DFT results

barium zinc gallium germanide (BaZnGaGe2) (I-4m2, no. 119); r²SCAN; Im ε_inter at ħω = 3 eV: 19; Im ε_inter at ħω = 5 eV: 6.8
Pd3Au3In intermetallic (R-3m, no. 166); r²SCAN; Im ε_inter at ħω = 0.5 eV: 50; Im ε_inter at ħω = 0.75 eV: 61; Im ε_inter at ħω = 1 eV: 50; Im ε_inter at ħω = 1.25 eV: 30; Im ε_inter at ħω = 1.5 eV: 22; Im ε_inter at ħω = 2 eV: 16
Nb2GaC MAX phase (P63/mmc); r²SCAN; Im ε_inter at ħω = 0.5 eV: 25; Im ε_inter at ħω = 0.75 eV: 30; Im ε_inter at ħω = 1 eV: 26; Im ε_inter at ħω = 1.25 eV: 24; Im ε_inter at ħω = 1.5 eV: 16; Im ε_inter at ħω = 2 eV: 17
Pd3CuZn12 (P4/mmm); r²SCAN; Im ε_inter at ħω = 0.5 eV: 72; Im ε_inter at ħω = 0.75 eV: 28; Im ε_inter at ħω = 1 eV: 12; Im ε_inter at ħω = 1.25 eV: 6.1; Im ε_inter at ħω = 1.5 eV: 4.8; Im ε_inter at ħω = 2 eV: 12
hafnium cobalt silicide (HfCo2Si2) (I4/mmm, no. 139); r²SCAN; Im ε_inter at ħω = 0.5 eV: 43; Im ε_inter at ħω = 0.75 eV: 35; Im ε_inter at ħω = 1 eV: 28; Im ε_inter at ħω = 1.25 eV: 21; Im ε_inter at ħω = 1.5 eV: 18; Im ε_inter at ħω = 2 eV: 17
CaAgSn2 (I4/mmm); r²SCAN; Im ε_inter at ħω = 3 eV: 7.7; Im ε_inter at ħω = 5 eV: 4.1
ScRuRhAl (Pmmm); r²SCAN; Im ε_inter at ħω = 0.5 eV: 48; Im ε_inter at ħω = 0.75 eV: 25; Im ε_inter at ħω = 1 eV: 14; Im ε_inter at ħω = 1.25 eV: 13; Im ε_inter at ħω = 1.5 eV: 10; Im ε_inter at ħω = 2 eV: 15
yttrium iron boride (YFe5B2) (Immm, no. 71); r²SCAN; Im ε_inter at ħω = 3 eV: 15; Im ε_inter at ħω = 5 eV: 7.2
Sr2Ag3Au2 (C2/m); r²SCAN; Im ε_inter at ħω = 0.5 eV: 41; Im ε_inter at ħω = 0.75 eV: 36; Im ε_inter at ħω = 1 eV: 26; Im ε_inter at ħω = 1.25 eV: 22; Im ε_inter at ħω = 1.5 eV: 19; Im ε_inter at ħω = 2 eV: 12
Ca3In5Br12 (P-62m); r²SCAN+rVV10; Im ε_inter at ħω = 3 eV: 0.96; Im ε_inter at ħω = 5 eV: 4.3
G-phase Al16Ni7Ti6; r²SCAN; Im ε_inter at ħω = 3 eV: 13; Im ε_inter at ħω = 5 eV: 11
Ca8Rh2Sn intermetallic (C2/m, no. 12); r²SCAN; Im ε_inter at ħω = 3 eV: 8.8; Im ε_inter at ħω = 5 eV: 4.0
Mg2PtZn intermetallic (Cmcm, no. 63); r²SCAN; Im ε_inter at ħω = 3 eV: 8.1; Im ε_inter at ħω = 5 eV: 4.7
ZrCu (Pm-3m); r²SCAN; Im ε_inter at ħω = 3 eV: 9.9; Im ε_inter at ħω = 5 eV: 8.4
YHfTiIr2 intermetallic (I-4m2, no. 119); r²SCAN; Im ε_inter at ħω = 3 eV: 14; Im ε_inter at ħω = 5 eV: 12
Ba2Ag3Zn intermetallic (Fmmm, no. 69); r²SCAN; Im ε_inter at ħω = 0.5 eV: 34; Im ε_inter at ħω = 0.75 eV: 27; Im ε_inter at ħω = 1 eV: 24; Im ε_inter at ħω = 1.25 eV: 20; Im ε_inter at ħω = 1.5 eV: 19; Im ε_inter at ħω = 2 eV: 11
SrIrZnGa (R3m); r²SCAN; Im ε_inter at ħω = 0.5 eV: 63; Im ε_inter at ħω = 0.75 eV: 17; Im ε_inter at ħω = 1 eV: 20; Im ε_inter at ħω = 1.25 eV: 20; Im ε_inter at ħω = 1.5 eV: 19; Im ε_inter at ħω = 2 eV: 9.9
magnesium chromium oxide (Mg3Cr3O8) (R-3m, no. 166); r²SCAN+U; Im ε_inter at ħω = 0.5 eV: 8.9; Im ε_inter at ħω = 0.75 eV: 2.6; Im ε_inter at ħω = 1 eV: 0.33; Im ε_inter at ħω = 1.25 eV: 0.19; Im ε_inter at ħω = 1.5 eV: 0.27; Im ε_inter at ħω = 2 eV: 0.53
scandium aluminum germanide (ScAl2Ge) (I4/mmm, no. 139); r²SCAN; Im ε_inter at ħω = 0.5 eV: 33; Im ε_inter at ħω = 0.75 eV: 31; Im ε_inter at ħω = 1 eV: 32; Im ε_inter at ħω = 1.25 eV: 35; Im ε_inter at ħω = 1.5 eV: 31; Im ε_inter at ħω = 2 eV: 34
HfNi4Au (F-43m); r²SCAN; Im ε_inter at ħω = 3 eV: 12; Im ε_inter at ħω = 5 eV: 9.0
yttrium gallium oxide (Y3GaO) (Pm-3m, no. 221); r²SCAN; Im ε_inter at ħω = 0.5 eV: 2.0; Im ε_inter at ħω = 0.75 eV: 13; Im ε_inter at ħω = 1 eV: 17; Im ε_inter at ħω = 1.25 eV: 11; Im ε_inter at ħω = 1.5 eV: 17; Im ε_inter at ħω = 2 eV: 25
Zr3Rh3Zn2 intermetallic (P63/mcm, no. 193); r²SCAN; Im ε_inter at ħω = 0.5 eV: 130; Im ε_inter at ħω = 0.75 eV: 77; Im ε_inter at ħω = 1 eV: 43; Im ε_inter at ħω = 1.25 eV: 31; Im ε_inter at ħω = 1.5 eV: 25; Im ε_inter at ħω = 2 eV: 21
rhodium aluminum germanide (RhAl4Ge) (I41/amd, no. 141); r²SCAN; Im ε_inter at ħω = 0.5 eV: 36; Im ε_inter at ħω = 0.75 eV: 11; Im ε_inter at ħω = 1 eV: 8.3; Im ε_inter at ħω = 1.25 eV: 9.1; Im ε_inter at ħω = 1.5 eV: 11; Im ε_inter at ħω = 2 eV: 20
Sc2MgAg3 intermetallic (P4/mmm, no. 123); r²SCAN; Im ε_inter at ħω = 3 eV: 8.5; Im ε_inter at ħω = 5 eV: 5.5
HfNbMo2 intermetallic (P4/mmm, no. 123); r²SCAN; Im ε_inter at ħω = 0.5 eV: 100; Im ε_inter at ħω = 0.75 eV: 60; Im ε_inter at ħω = 1 eV: 36; Im ε_inter at ħω = 1.25 eV: 32; Im ε_inter at ħω = 1.5 eV: 18; Im ε_inter at ħω = 2 eV: 14
Co2RuIr (I-4m2); r²SCAN; Im ε_inter at ħω = 0.5 eV: 125; Im ε_inter at ħω = 0.75 eV: 68; Im ε_inter at ħω = 1 eV: 47; Im ε_inter at ħω = 1.25 eV: 39; Im ε_inter at ħω = 1.5 eV: 42; Im ε_inter at ħω = 2 eV: 39
molybdenum aluminum phosphide (MoAlP) (I4mm, no. 107); r²SCAN; Im ε_inter at ħω = 0.5 eV: 5.7; Im ε_inter at ħω = 0.75 eV: 5.5; Im ε_inter at ħω = 1 eV: 5.4; Im ε_inter at ħω = 1.25 eV: 5.4; Im ε_inter at ħω = 1.5 eV: 5.5; Im ε_inter at ħω = 2 eV: 14
Mg2IrPd intermetallic (P4/mmm, no. 123); r²SCAN; Im ε_inter at ħω = 3 eV: 8.7; Im ε_inter at ħω = 5 eV: 5.8
titanium tin sulfide (Ti2SnS4) (C2/m, no. 12); r²SCAN; Im ε_inter at ħω = 0.5 eV: 24; Im ε_inter at ħω = 0.75 eV: 14; Im ε_inter at ħω = 1 eV: 12; Im ε_inter at ħω = 1.25 eV: 9.1; Im ε_inter at ħω = 1.5 eV: 10; Im ε_inter at ħω = 2 eV: 10
palladium rhodium telluride (Pd2RhTe2) (Ibam, no. 72); r²SCAN; Im ε_inter at ħω = 0.5 eV: 55; Im ε_inter at ħω = 0.75 eV: 38; Im ε_inter at ħω = 1 eV: 29; Im ε_inter at ħω = 1.25 eV: 28; Im ε_inter at ħω = 1.5 eV: 26; Im ε_inter at ħω = 2 eV: 23
Zr4NiAu intermetallic (P4/mcc, no. 124); r²SCAN; Im ε_inter at ħω = 3 eV: 13; Im ε_inter at ħω = 5 eV: 7.3
Sr5Pd3 intermetallic (I4/mcm, no. 140); r²SCAN; Im ε_inter at ħω = 0.5 eV: 55; Im ε_inter at ħω = 0.75 eV: 33; Im ε_inter at ħω = 1 eV: 24; Im ε_inter at ħω = 1.25 eV: 18; Im ε_inter at ħω = 1.5 eV: 17; Im ε_inter at ħω = 2 eV: 11